MgCdSeS (P3m1) by r2SCAN+rVV10 => first-step O2 uptake by mass 6.5 %